Simulation summary

| Compound | Symmetry | Theory | Absorption cross section per unit volume of a small sphere in water from 400 to 700 nm [μm²/μm³] | Absorption cross section per unit volume of a small sphere in water from 700 to 1350 nm [μm²/μm³] |
|---|---|---|---|---|
| Ta₆GaSb | Pm3̄, cubic | r2SCAN meta-GGA | 11 | 4.4 |
| Sc₃IrIn₃Ge₂ | P6̄2m, hexagonal | r2SCAN meta-GGA | 9.0 | 3.3 |
| Sc₂Pt₂Sn | P4/mbm, tetragonal | r2SCAN meta-GGA | 16 | 3.9 |
| SrIr₁₂B₆ | R3̄m, rhombohedral | r2SCAN meta-GGA | 12 | 4.2 |
| ordered Ba₀.₂₅Sr₀.₇₅Mg | P4/mmm, tetragonal | r2SCAN meta-GGA | 32 | 10 |
| Y₃Mg₃PtGe₂ | P6̄2m, hexagonal | r2SCAN meta-GGA | 14 | 5.3 |
| Sc₃HfGeSi₇ | Pmm2, orthorhombic | r2SCAN meta-GGA | 13 | 5.2 |
| Ti3MoGa | Cmcm | r2SCAN meta-GGA | 11 | 3.4 |
| Sr₃Au₂Al₄ | C2/m, monoclinic | r2SCAN meta-GGA | 24 | 5.8 |
| C40 tantalum digermanide | P6₄22, hexagonal | r2SCAN meta-GGA | 7.5 | 4.0 |
| Sr₃Pd₄Ge₄ | I4̄3m, cubic | r2SCAN meta-GGA | 26 | 7.1 |
| La₁₂ScAl₃ | P4/mmm, tetragonal | r2SCAN meta-GGA | 14 | 3.4 |
| HfNb₂Al₂ | P4/mbm, tetragonal | r2SCAN meta-GGA | 13 | 6.5 |
| La₂₁Mn₈C₁₂Sb₇ | Fm3̄m, cubic | r2SCAN meta-GGA | 14 | 6.7 |
| MgZr₃NiIr₂Al₂ | Amm2, orthorhombic | r2SCAN meta-GGA | 14 | 4.5 |
| Sc₂PdS | Cmcm, orthorhombic | r2SCAN meta-GGA | 20 | 9.2 |